When Rb₃TaTe₄ (space group I4̄3m, #217) is calculated with r2SCAN+rVV10 shifted to the HSE06 gap, the direct-transition absorption coefficient α(589 nm) is 4.2 per μm and the ideal solar conversion efficiency of a 0.5 micron thick PV cell without phonon-assisted absorption is 22.2 %. When Co₅Ni₂Rh (space group Pmmn, #59) is calculated with DFT (r2SCAN), the plasma frequency is 4.81 eV, the root-mean-square Fermi velocity is 4.27 ×10⁵ m/s, the bulk resistivity × electron mean free path is 11.7 ×10⁻¹⁶ Ω m², the smallest intraband plasma frequency is 4.67 eV, the highest plasma frequency ωp in any direction is 4.89 eV and the resistivity scaling figure of merit ρλ for the best axis is 10.2 ×10⁻¹⁶ Ω m². When Hf_Ge in a-Ge₃₃.₃₃O₆₆.₆₇ is calculated with hybrid DFT (HSE06) (remark: this method failed its lab check; a learned potential made the glass; only 3 of 6 sites gave a value; the carrier often lies away from the defect), the standard deviation of the thermodynamic transition level ε(0/-1) with respect to the VBM, over sites is 0.53 eV. When neutral V_P (next to 3 Ga and 1 In) in InGa₂P₂Sb (space group Cm, #8) (cell size N_atoms = 36) is calculated with TM, the calculated gap between the highest occupied and lowest unoccupied levels is 0.000 eV. We ran DFT (r2SCAN) on ScRe₃N₆ (space group P6₃/mcm, #193) and found that its bulk modulus K is 220 GPa. When Au₈In₂Al (space group Immm, #71) is calculated with DFT (r2SCAN) (remark: metallic, and in good metals electrons carry most of the heat), the B/G is 4.83, the longitudinal acoustic velocity is 2.63 km/s, the vt is 1.06 km/s, the average sound speed v_avg is 1.20 km/s, the Debye temperature TD is 135 K and the κ_min is 0.38 W/m·K. When Na₂NiNpO₆ (space group I4/mmm, #139) is calculated with r2SCAN+U, the V/N is 12.2 Å³/atom. We ran hybrid DFT (HSE06) on RbTaI2Br4 (space group Ama2) and found that its calculated smallest direct gap is 1.86 eV and its calculated band gap with SOC is 1.67 eV. In the lab, Ru2MnSi (Fm-3m) shows a = 5.887 Å (L21, 298 K). When Heusler Ru₂MnSi (space group Fm3̄m, #225) is calculated with AM05, the unit-cell edge length a is 5.836 Å. We ran PBE0 on B on Si's site next to P on Si's site in alpha-quartz SiO2 (space group P3221) and found that its (0/+1) thermodynamic transition level above the valence band edge is 1.12 eV. When the a-HfO₂–crystalline Ta₃Mo interface, with 7 interfacial O atoms per nm² is calculated with DFT (r2SCAN) (remark: a learned potential made the glass; this method failed its lab check), the effective work function (EWF) is 3.829 eV. When LuOBr (space group P4/nmm, #129) is calculated with PET-MAD-S 1.6+D3(BJ) (machine-learned potential), the lattice thermal conductivity at 300 K, averaged over x, y and z is 6.724 W/m·K, the lattice thermal conductivity κ⊥ (normal to c) at 300 K is 9.687 W/m·K, the lattice contribution to the c-axis thermal conductivity at 300 K is 0.799 W/m·K and the Tr(κL)/3 at 300 K with zero isotopic mass variance is 6.796 W/m·K. We ran r2SCAN+rVV10 on KAs4O6At (space group P6/mmm) and found that its energy above the hull (EAH) is 0.0 meV/atom, its mass per unit volume is 4.85 g/cm3 and its formation enthalpy with spin-orbit coupling is -1.359 eV atom⁻¹. We ran DFT (r2SCAN) on Mg4Pd5Ag (space group P4/mmm) (remark: elastically unstable) and found that its C11 is 108 GPa, its C12 is 123 GPa, its C13 is 94.4 GPa, its C33 is 155 GPa, its C44 is 62.9 GPa and its C66 is 68.7 GPa. When RbSrSbS₄ (space group P2₁/m, #11) is calculated with hybrid DFT (HSE06), the calculated Eg is 3.08 eV. We ran r2SCAN+rVV10 on BaCeAg2Cl8 (space group P-1) and found that its n-type DOS effective mass is 20 m_e, its NC (300 K) is 2.2e+21 cm^-3, its splitting between the lowest and second-lowest conduction bands is 0.01 eV, its effective mass of a hole (m*h) is 3.2 m_e, its density-of-states mass md* for holes is 5.9 m_e and its effective DOS Nv (T = 300 K) is 3.6e+20 cm^-3. When Na2LiSb (space group P63/mmc) is calculated with PET-MAD-S 1.6+D3(BJ) (machine-learned potential), the frequency of the lowest Γ-point optical mode (negative values denote imaginary frequencies) is 54.55 1/cm. We ran hybrid DFT (HSE06) on SrGdCoO₄ (space group I4mm, #107) and found that its calculated Eg is 3.15 eV. We ran r2SCAN+rVV10 on C₉H₁₀Cl₂N₂ (space group P1̄, #2) and found that its hole mass 18° off [011̄] is 2.0 m_e, its valence-band hole effective mass at an angle of 20° to c is 2.6 m_e and its m* of holes at 3° from the normal to (100) is 3.2 m_e. When negative charge carriers (e⁻) in AgGaOS (space group P2₁/c, #14) is calculated with HSE06+SOC, the peak thermoelectric power factor per relaxation time at 600 K for a thermopower magnitude of 100 μV/K or more is 6.5 ×10¹⁰ W/(m K² s) and the peak thermoelectric power factor per relaxation time at 900 K for a thermopower magnitude of 100 μV/K or more is 13 ×10¹⁰ W/(m K² s). When MgAl₂Ge₂ (space group P3̄m1, #164) is calculated with DFT (r2SCAN), the CIE L* is 77, the a* is -2, the CIE b* is -7 and the C* (CIELAB color) is 7. When amorphous 72.6SiO₂–15.9B₂O₃–11.5P₂O₅ (mol%) is calculated with r2SCAN+rVV10 (remark: a learned potential made the glass), the κ_min (Cahill-Pohl, 300 K) is 0.94 W/m·K, the high-temperature minimum thermal conductivity (Cahill model) is 1.1 W/m·K, the longitudinal elastic wave speed is 5.03 km/s and the transverse elastic wave velocity is 3.06 km/s. When BaAu₄In₆ (space group P6̄m2, #187) is calculated with DFT (r2SCAN), the Im ε_inter at ħω = 0.5 eV is 183, the Im ε_inter at ħω = 0.75 eV is 88, the Im ε_inter at ħω = 1 eV is 59, the Im ε_inter at ħω = 1.25 eV is 43, the Im ε_inter at ħω = 1.5 eV is 27 and the Im ε_inter at ħω = 2 eV is 19. We ran DFT (r2SCAN) on RbK₂Cu₂Cl₆ (space group C2/m, #12) and found that its mean-field ordering temperature is 60 K, its Curie–Weiss temperature is 60 K and its bandwidth of the spin-wave dispersion is 128 meV. When the (110) surface plane of Dy₂ZrS₅ (space group Pnma, #62) (S termination above 2 S, from the bulk band edges) is calculated with DFT (r2SCAN) (remark: 4f levels left out), the E_vac − E_VBM is 5.82 eV. When AgSbOS (space group Pbcm, #57) is calculated with r2SCAN shifted to the HSE06 gap, the n(0) is 2.77, the ε_inf is 7.66, the n at 589 nm is 3.11, the Δn(λ → ∞) is 0.239, the Δn at 589 nm is 0.401 and the E_onset (direct absorption, α = 1/μm) is 2.41 eV. When HoCrO₄ (space group I4₁22, #98) is calculated with r2SCAN+U, the site-averaged Cr spin moment (incl. induced contributions) is 1 μ_B. We ran r2SCAN+rVV10 on Sr₄CeTh₃P₈ (space group R3̄m, #166) and found that its formation energy per atom is -1.59 eV atom⁻¹. When Ti₂VPtN (space group P4/mmm, #123) is calculated with vdW-DF-C09, the DOS within ~0.2 eV of EF is 0.702 states/eV per atom. We ran DFT (r2SCAN) on BaCa₂ZnS₄ (space group Cmcm, #63) (remark: has imaginary modes; without LO-TO splitting) and found that its highest optical phonon frequency at Γ is 363 1/cm. We ran r2SCAN+rVV10 on Cs₃Tl₃CdCl₈ (space group R3̄m, #166) and found that its electric field gradient (EFG) Vzz at cesium nuclei is 7.49 ×10²¹ V/m², its electric field gradient asymmetry η at the cesium nucleus is 0.67, its absolute value of eQV_zz/h at the cesium nucleus is 0.621 MHz, its max. NQR freq. (Cs) is 0.127 MHz, its electric field gradient (EFG) Vzz at thallium nuclei is -7.56 ×10²¹ V/m² and its electric field gradient asymmetry η at the thallium nucleus is 0.85. We ran hybrid DFT (HSE06) on the F_O-Mg_Sc associate in bixbyite Sc₂O₃ (remark: a level of F_O–Mg_Sc(-2) may be missing) and found that its pairing energy for (F_O–Mg_Sc)⁻² formed from F_O⁻¹ + Mg_Sc⁻¹ (positive if bound) is -0.04 eV.